Computed values

We ran r2SCAN on K2ZnPb (space group Cmcm, No. 63) and found that its volume is 36 Å^3/atom.